{"formula": "Ba3I3Sb", "sg": "R3c", "xc": "r2SCAN+rVV10", "mass per unit volume [g/cm^3]": 5.17, "energy relative to competing phases [meV per atom]": 11, "cohesive energy of the solid [eV/atom]": 3.82}
{"formula": "Br2Ca2Se", "sg": "P-3m1", "xc": "r2SCAN+rVV10", "mass per unit volume [g/cm^3]": 3.59, "energy relative to competing phases [meV per atom]": 1, "cohesive energy of the solid [eV/atom]": 4.33}